Calculated properties

Q: What does PBEsol give for KLaMg$_2$O$_4$ in P4/mmm?
A: The lattice constant a is 4.036 Å, the c-axis lattice parameter is 7.120 Å, the density ρ is 4.162 g/cm3, the average distance from each atom to its closest neighbor is 2.193 Å and the average distance between K and its 8 nearest neighbours is 2.875 Å.

Q: What does PBEsol give for zinc-blende gallium arsenide?
A: The lattice constant a is 5.690 Å, the density ρ is 5.215 g/cm3, the average distance from each atom to its closest neighbor is 2.464 Å, the shortest bond length from Ga to its first coordination sphere is 2.464 Å and the first-shell Ga bond distance (max.) is 2.464 Å.
When it is measured, a = 5.65 Å (unstrained) and the density is 5.32 g/cm³ (semi-insulating).

Task: estimate the PBEsol result for Rh$_2$CdSn in Fm-3m (at 2.5 GPa).
Answer: lattice constant a 6.335 Å, density ρ 11.41 g/cm3, average distance from each atom to its closest neighbor 2.743 Å, shortest bond length from Rh to its first coordination sphere 2.743 Å, first-shell Rh bond distance (max.) 2.743 Å and volumetric change -1.344 %

Q: What does PBE+D3(BJ) give for a sheet of Ce$_2$TeI$_2$ (bilayer, 180° twist, I on top of I)?
A: The lattice constant a is 4.346 Å, the average distance from each atom to its closest neighbor is 3.146 Å, the vertical distance between the top and bottom atoms is 19.34 Å and the interlayer separation d (center to center) is 11.67 Å.